Calculated properties

Crystal & Symmetry & Theory & Remark & Result \\
\hline
SnSe2 & Fdd2 & r²SCAN+rVV10 & - & unit cell volume (Z = 24) 2457 Å³; volume per atom 34.13 Å³ \\
PtPd$_{3}$Co$_{8}$Ni$_{4}$ & P3m1, no. 156 & DFT-HSE06 & doubtful & cell volume V (16 atoms) 207.3 Å³; volume per atom 12.96 Å³ \\
Sn$_{8}$AuPd & C222, no. 21 & DFT-PBEsol & - & conventional cell volume (Z = 2) 484.2 Å³ \\
GaCuZn$_{4}$As & P4/mmm, no. 123 & r²SCAN+SOC & - & unit cell volume (Z = 1) 110.4 Å³ \\
PtTe & R$\bar{3}$m, no. 166 & PET-MAD-S 1.6 (machine-learned potential) & - & unit cell volume (hexagonal axes, 12 atoms) 283.5 Å³ \\
montebrasite (LiAlPO$_{5}$H) & - & r²SCAN+D3 & - & unit-cell volume (Z = 2) 158.6 Å³; volume per atom 8.810 Å³ \\
YCa$_{4}$O$_{4}$N & I4/m, no. 87 & DFT-r2SCAN & - & unit cell volume (20 atoms) 281.0 Å³ \\
ZrHf$_{3}$C$_{2}$ & Pm, no. 6 & DFT-PBEsol & - & unit cell volume 97.08 Å³; number of formula units Z 1; volume per atom 16.18 Å³ \\
AlGa3P4 & P3m1 & DFT-PBEsol & - & unit-cell volume 161.6 Å³; number of atoms in the cell 8 \\
ZnCuHf$_{4}$N$_{2}$ & P$\bar{6}$m2, no. 187 & DFT-HSE06 & - & unit cell volume (Z = 1) 123.8 Å³ \\
Ag$_{5}$Sc & C2/m, no. 12 & DFT-HSE06 & - & unit cell volume 219.3 Å³; number of atoms in the cell 12 \\
HfScN & R3m, no. 160 & DFT (LDA) & - & unit cell volume (hexagonal axes) 389.1 Å³; number of atoms in the cell 27 \\
Co$_{2}$CrWB$_{2}$ & Pmn2$_{1}$, no. 31 & DFT-r2SCAN & - & unit cell volume (Z = 2) 115.8 Å³ \\
In4NP3 & P3m1 & TM & - & unit cell volume (8 atoms) 182.1 Å³ \\
Cu$_{2}$Si & Immm, no. 71 & DFT-PBEsol & - & conventional cell volume (6 atoms) 71.31 Å³ \\
Li2InGaTe4 & I-4 & DFT-HSE06 & - & unit cell volume 505.0 Å³; number of formula units Z 2 \\
Cd2HgSeTe2 & I-4m2 & DFT-PBEsol & - & cell volume V (Z = 2) 387.3 Å³ \\
IrAg$_{6}$Br$_{12}$ & R$\bar{3}$, no. 148 & r²SCAN+rVV10 & - & conventional cell volume (hexagonal axes) 1498 Å³; number of formula units Z 3; volume per atom 26.28 Å³ \\
B2 IrAl & Pm-3m & DFT-r2SCAN & - & volume of the conventional unit cell 26.76 Å³; number of formula units Z 1; volume per atom 13.38 Å³ \\
Be$_{2}$K$_{2}$PAs & P$\bar{6}$m2, no. 187 & DFT-PBEsol & - & unit cell volume 128.0 Å³; number of formula units Z 1; volume per atom 21.34 Å³ \\
GeAs & R3m, no. 160 & r²SCAN+rVV10 & - & cell volume (hexagonal axes, 12 atoms) 289.6 Å³ \\
Au$_{3}$CuAg$_{4}$Sb$_{4}$ & I$\bar{4}$2m, no. 121 & DFT-r2SCAN & - & volume of the conventional unit cell 499.3 Å³; number of atoms in the cell 24 \\
Ti4Si5Ge3 & Cm & DFT-r2SCAN & - & volume of the conventional unit cell 357.4 Å³; number of atoms in the cell 24; volume per atom 14.89 Å³ \\
Al$_{4}$CdP$_{4}$Se & R3m, no. 160 & r²SCAN+D3(BJ) & - & unit cell volume (hexagonal axes, 30 atoms) 646.6 Å³; volume per atom 21.55 Å³ \\